First-principles data

Li5Cr2O8 (P-1)
functional: r2SCAN+U
unit-cell volume: 173.4 Å³
number of formula units Z: 1
volume per atom: 11.56 Å³

Ag₃Cd₂ScSn₁₂Te₁₈ (No. 10)
functional: DFT-r2SCAN
cell volume (36 atoms): 1088 Å³